HgNiCa2 (Fm-3m, #225)
functional: r²SCAN
unit cell volume (16 atoms): 370.4 Å³